DFT results

* Ta7Ir6Cu (P4/mmm): r2SCAN ρ 18.76 g cm⁻³, energy above the lowest-energy combination of other phases 63 meV per atom, cohesive energy 7.84 eV/atom, total density of states (TDOS) at EF 0.73 per eV per atom
* cubic C (carbon) (Fd-3m, cubic), Pt hopping between interstitial positions, diamond-cubic, net charge 0: r2SCAN three-dimensional migration energy 4.66 eV
* tetragonal VNb2Ta (P4/mmm, tetragonal): r2SCAN logarithmic volume derivative of the magnetic moment 5.42
* orthorhombic TiSbTe (Immm, orthorhombic): r2SCAN+rVV10 ΔHf -0.61 eV/atom
* trigonal MoTa5 (P-3m1, trigonal), (10-10) facet, 12.0 Å thick: r2SCAN+SOC density of states within about 0.2 eV of the Fermi energy 1.231 states/eV per atom
* FeB-type lanthanum monosilicide, (100) facet, La termination above Si: r2SCAN E_surf 1.31 J/m²
* cubic NH4BPO4F (P213, cubic), (210) facet, a half layer of F termination above HB2O, from the bulk band edges: HSE06 VBM depth below vacuum 8.44 eV
* tetragonal Ba2PH (P4/nmm, tetragonal): evGW0@r2SCAN calculated smallest valence-to-conduction band gap at the same k-point 1.443 eV
* tetragonal Ir4Rh4Fe (I4/mmm, tetragonal): r2SCAN site-resolved magnetic moment (Fe) 3.11 μB, site-resolved magnetic moment (Rh) -0.05 μB, site-resolved magnetic moment (Ir) -0.18 μB
* tetragonal ordered CdSn0.5Ge0.5P2 (I-4, tetragonal): r2SCAN m*_DOS (electrons) 0.092 m_e, conduction-band effective DOS at 300 K 7e+17 cm^-3, CB1–CB2 separation 0.69 eV, effective mass of a hole (m*h) 0.42 m_e, DOS effective mass m*_DOS (holes) 0.50 m_e, valence band effective density of states Nv at 300 K 8.8e+18 cm^-3
* Pd5GaAl2 (I4/mmm): r2SCAN shear modulus G 48 GPa, tensile modulus 132 GPa
* tetragonal AuCu2Rh (P4/mmm, tetragonal): r2SCAN interband part of Im ε(ω) at a photon energy of 3 eV 11, interband part of Im ε(ω) at a photon energy of 5 eV 5.2
* tetragonal Ba4SbAs2 (I-42d, tetragonal): r2SCAN+rVV10 barium 5p occupation number per atom 6.0, occupied Ba 5p band centre relative to EF -12.98 eV, antimony 5s occupation number per atom 1.8, occupied Sb 5s band centre relative to EF -7.67 eV, antimony 5p occupation number per atom 4.8, occupied Sb 5p band centre relative to EF -0.81 eV
* CaIr0.5Pt0.5O3 (Cmcm, orthorhombic), random-alloy phase: r2SCAN mean abs. μ_spin in Ir spheres 0.42 μB
* defect stannite In2HgTe4, structure from r2SCAN with the rVV10 vdW correction: PBE0 calculated smallest direct band-gap energy Eg,dir 1.78 eV; vs experiment: band gap = 0.9 eV (defect stannite, single crystal, 300 K, direct, E perpendicular to c, electroreflectance)
* monoclinic InAuPd6 (C2/m, monoclinic): r2SCAN stiffness coefficient c46 0.1 GPa